Calculated properties

Q: What does r2SCAN give for Pd6ZnAs2 [C2/m]?
A: The DOS at the Fermi level is 0.41 per eV per atom.

Q: What does r2SCAN give for Zn2AgSc3 [P4/mmm]?
A: The DOS at the Fermi level is 0.71 per eV per atom.

Q: What does r2SCAN give for LaFeGe2 [Cmmm]?
A: The DOS at the Fermi level is 0.53 per eV per atom.

Task: estimate the r2SCAN result for Sn3Ni2Ca3 [C2/m].
Answer: DOS at the Fermi level 0.56 per eV per atom

Task: estimate the r2SCAN result for Ca8Pd2Pt [Cm].
Answer: DOS at the Fermi level 0.46 per eV per atom

Task: estimate the r2SCAN result for ZnPdZr4 [P4/mmm].
Answer: DOS at the Fermi level 0.66 per eV per atom

Q: What does r2SCAN give for Fe2Ni3Rh [Cmmm]?
A: The DOS at the Fermi level is 0.62 per eV per atom.

Q: What does r2SCAN give for SnAl2Ru3 [P4/mmm]?
A: The DOS at the Fermi level is 0.70 per eV per atom.

Task: estimate the r2SCAN result for Ba3Pd7Sn2 [R-3m].
Answer: DOS at the Fermi level 0.38 per eV per atom

Task: estimate the r2SCAN result for IrRh5 [P4/mmm].
Answer: DOS at the Fermi level 1.18 per eV per atom

Q: What does r2SCAN give for AlYGe [I4/mmm]?
A: The DOS at the Fermi level is 0.41 per eV per atom.

Task: estimate the r2SCAN result for barium monofluoride [R-3m].
Answer: DOS at the Fermi level 0.57 per eV per atom

Q: What does r2SCAN give for PdCa4 [I4_1/amd]?
A: The DOS at the Fermi level is 0.62 per eV per atom.

Task: estimate the r²SCAN+U result for LiCuNpO4 [Imma].
Answer: DOS at the Fermi level 0.040 per eV per atom

Task: estimate the r2SCAN result for ScNbPt6 [P4/mmm].
Answer: DOS at the Fermi level 0.16 per eV per atom

Task: estimate the r2SCAN result for Nb4TiS8 [P6_3/mmc].
Answer: DOS at the Fermi level 0.22 per eV per atom